Ag₃Sn in contact with Si(110) by r2SCAN with HSE06 band edges (remark: this method failed its lab check) => Ec − EF at the interface 0.67 eV, EF − Ev at the interface 0.45 eV
CaSc₂Te₄ (space group P2/m) by HSE06+SOC => undoped thermopower S at 300 K with relaxation time inversely proportional to the DOS 657 μV/K, undoped thermopower S at 600 K with relaxation time inversely proportional to the DOS 348 μV/K, undoped thermopower S at 900 K with relaxation time inversely proportional to the DOS 233 μV/K
FrLiCdSe₂ (space group I4̄m2) by r2SCAN+rVV10 => E(VB) − E(VB−1) 0.00 eV
Mg3WO6 (space group Pa-3) by r2SCAN meta-GGA => nearest-neighbour W–O distance 1.85 Å, nearest-neighbour Mg–O distance 1.97 Å
rhombohedral BaGeF₆(101̄0) on a monoclinic TaON(100) substrate by r2SCAN+rVV10 with HSE06 band edges => valence band step from TaON to BaGeF₆ -3.71 eV, conduction band step from TaON to BaGeF₆ 1.76 eV
La₂NiPt₄Sb₃ (space group P4̄m2) by r2SCAN meta-GGA => formation energy per atom -0.89 eV/atom
Sn₄SbP₂ (space group R3̄m) by r2SCAN+rVV10 => density of states at the Fermi energy including spin-orbit interaction 0.27 per eV per atom
HfCuAu4 (space group C2/m) by r2SCAN meta-GGA => average QTAIM atomic volume of Hf 12.5 Å3, average QTAIM atomic volume of Cu 12.1 Å3, average QTAIM atomic volume of Au 19.6 Å3
Zn₂AlO₂N (space group Cmc2₁), point defect C_N by HSE06 hybrid DFT (remark: further charges may be stable) => (+1/0) thermodynamic transition level above the valence band edge 1.02 eV, (+1/0) thermodynamic transition level below the conduction band edge 2.29 eV, (0/-1) thermodynamic transition level above the valence band edge 2.09 eV, (0/-1) thermodynamic transition level below the conduction band edge 1.22 eV
CuTcBr₆ (space group C2/m) by r2SCAN+rVV10 => hole DOS effective mass 5.8 m0, effective density of states in the valence band at 300 K 3.5e+20 per cm³, separation of the two highest valence bands in the VBM spin channel 0.00 eV
GdBr2F (space group P63/mmc) by r2SCAN+rVV10 => magnetic moment on the gadolinium atom 6.88 μB
Ag₃Al₇, (110)-cut slab, film thickness ~12 Å, {551}-oriented with respect to the parent cubic axes by r2SCAN meta-GGA => computed VBM–CBM gap 0.00 eV
Mg₃Rh₂In₇ (space group C2/c) by r2SCAN meta-GGA => average QTAIM atomic volume of Mg 8.1 Å3, average QTAIM atomic volume of Rh 27.6 Å3, average QTAIM atomic volume of In 26.5 Å3
CuScHfS4 (space group Imma) by r2SCAN meta-GGA => stiffness matrix element C11 152 GPa, stiffness matrix element C12 49.0 GPa, stiffness matrix element C13 64.0 GPa, stiffness matrix element C22 135 GPa, stiffness matrix element C23 67.5 GPa, stiffness matrix element C33 126 GPa
Ca2Ni2GaC (space group Immm) by r2SCAN meta-GGA => absorptive part of the interband relative permittivity at 3 eV 8.2, absorptive part of the interband relative permittivity at 5 eV 4.1
Ni₈AlB₂ (space group C2/m) by r2SCAN meta-GGA => hyperbolic bandwidth 0.00 eV, mean ε2 over 800–2500 nm (interband only, no Drude term) 52
Pt₂NbGa (space group P6₃/mmc) by r2SCAN meta-GGA => position of the reflectivity dip 410 nm, reflectance at the dip minimum 48 %
CrCuAu₆ (space group P4/mmm) by r2SCAN meta-GGA => nearest-neighbour Au–Au distance 2.83 Å, nearest-neighbour Cu–Au distance 2.83 Å, nearest-neighbour Cr–Au distance 2.88 Å
potassium hexabromoosmate (110) (space group C2/m), slab thickness = 5.9 Å by DFT (PBEsol) => computed VBM–CBM gap 0.00 eV
ScPd₈Ag₂ (space group C2/m) by r2SCAN meta-GGA => unscreened Drude plasma frequency ħω_p 3.80 eV, smallest principal Drude plasma energy ħω_p 3.32 eV, energy of the lowest plasmon mode 8.02 eV, plasmonic quality factor −ε1/ε2 at 633 nm 0.23, solar absorptance αs (opaque) 37 %, T_vis of a 10 nm film 20 %
NaAsTe₂ (100) (space group C2) by r2SCAN+rVV10 => VBM depth below vacuum 5.39 eV
SrTiNiAs₂ (space group I4̄m2) by PBEsol+DMFT => largest long-lived d-shell local moment in the paramagnetic state 0.073 μB, largest instantaneous d-electron local moment 1.616 μB, quasiparticle mass enhancement 1/Z 1.321
Mg₃Pd₆Ga₂Sb (001) (space group I4/mmm) by RPBE => Cl adsorption energy (RPBE) -0.01 eV
LiNbO3-type zinc metagermanate, point defect Cd_Zn, site fraction 1/8 by AM05 (remark: doubtful: it includes the strain energy of another functional's geometry) => energy of substitution 1.20 eV